First-principles data

crystal & space group & system & functional & remark & result \\
\hline
NiSeO$_3$·2H$_2$O & P2$_1$/c & - & r²SCAN+U & - & field gradient Vzz (Ni) -2.80 ×10²¹ V/m²; field gradient's asymmetry (Ni) 0.58; quadrupole coupling size (Ni) 11.0 MHz; highest NQR line (Ni) 5.79 MHz; field gradient Vzz (Se) -35.4 ×10²¹ V/m²; field gradient's asymmetry (Se) 0.09 \\
MnGa$_2$Se$_2$S$_2$ & P1 & - & r²SCAN & - & mean on site force constant (Mn) 105 N/m; mean on site force constant (Ga) 167 N/m; mean on site force constant (Se) 133 N/m; mean on site force constant (S) 140 N/m \\
La$_3$PuO$_4$Cl$_4$ & Pmm2 & - & r²SCAN shifted to the HSE06 gap & - & refractive index at long wavelengths 1.92; electronic permittivity 3.70; refractive index at 589 nm 1.95; birefringence at long wavelengths 0.035; birefringence at 589 nm 0.037; Abbe number 48 \\
NaRhF5 & C2/c, #15 & - & r²SCAN shifted to the HSE06 gap & - & calculated onset above band gap 0.01 eV; onset of direct absorption at 10 per μm 3.81 eV; direct absorption at 589 nm 0.00 per μm; efficiency of an ideal solar cell 0.5 μm thick by direct absorption 7.7 % \\
C8H10Ag2N6O4S & C2/c & - & r²SCAN+rVV10 & - & electrons per atom (filled shells, N 2p) 3.7; band centre from the valence band top (filled shells, N 2p) -5.22 eV; electrons per atom (filled shells, H 1s) 0.6; band centre from the valence band top (filled shells, H 1s) -6.96 eV; electrons per atom (filled shells, S 3p) 1.2; band centre from the valence band top (filled shells, S 3p) -6.57 eV \\
Na$_2$GeP$_2$ & Ibam & - & r²SCAN shifted to the HSE06 gap & - & refractive index at long wavelengths 2.59; electronic permittivity 6.73; refractive index at 589 nm 3.00; birefringence at long wavelengths 0.397; birefringence at 589 nm 0.439; onset of direct absorption at 1 per μm 2.15 eV \\
W3Re on amorphous Al2O3 & - & - & r²SCAN with HSE06 band edges & a learned potential made the glass; doubtful & hole barrier 4.205 eV \\
Mg$_3$SeS$_2$ & Cc & at 300 K & r²SCAN & - & cubic forces at classical thermal displacements percent of harmonic 21; four phonon percent of heat carrying phonons scattering 8 \\